DFT results

GdYZn2As2O2 (space group P4mm) | r²SCAN | magnetization M: 0.00 μB per atom
HfMnRhCo (space group F-43m) | r²SCAN+SOC | magnetization M: 1.27 μB per atom
Pb<sub>2</sub>HfO<sub>4</sub> (space group Pbam) | B3LYP | magnetization M: 0.00 μB per atom
IrPd<sub>7</sub>Sb<sub>8</sub> (space group P-3m1) | r²SCAN | magnetization M: 0.00 μB per atom
Ba<sub>2</sub>InPuO<sub>6</sub> (space group I4/m) | r²SCAN+U | magnetization M: 0.00 μB per atom
Ca<sub>2</sub>MnNi<sub>4</sub>As<sub>3</sub> (space group P-4m2) | r²SCAN | magnetization M: 0.00 μB per atom
Ba<sub>5</sub>Zn<sub>2</sub> (space group C2/c) | r²SCAN | magnetization M: 0.00 μB per atom
LuY<sub>3</sub>Cu<sub>4</sub>Ge<sub>2</sub>Si<sub>2</sub> (space group Cmcm) | r²SCAN+rVV10 | magnetization M: 0.00 μB per atom
Ni<sub>2</sub>Al<sub>2</sub>Ge<sub>2</sub>O<sub>9</sub> (space group P-3c1) | r²SCAN+U | magnetization M: 0.00 μB per atom
KVSe<sub>2</sub>O<sub>8</sub> (space group C2/m) | LDA+U+SOC | magnetization M: 0.17 μB per atom
RbNaPaBr<sub>6</sub> (space group P-31c) | r²SCAN+rVV10 | magnetization M: 0.11 μB per atom
bismuth iodate sulfate (Bi(IO<sub>3</sub>)(SO<sub>4</sub>)) (space group P2<sub>1</sub>/c) | r²SCAN+rVV10 | magnetization M: 0.00 μB per atom